First-principles data

hexagonal Li₃P (P6₃/mmc) (+1.5% biaxial strain parallel to (11-20)) was studied in WC, where its directionally averaged hole effective mass (harmonic mean) equals 0.593 mₑ.